MgSnAsP [#24], (0 0 1)-oriented surface; HSE06, as a correction to r2SCAN+rVV10; surface ionisation energy by HSE06 5.68 eV; surface electron affinity by HSE06 at the most stable face 3.77 eV
LiGe3AsTe5 [#160], (11-20)-oriented surface; HSE06, as a correction to r2SCAN+rVV10 (remark: a learned potential puts a cut that couldn't be used 0.07 J/m² lower); surface ionisation energy by HSE06 4.59 eV; surface electron affinity by HSE06 at the most stable face 4.00 eV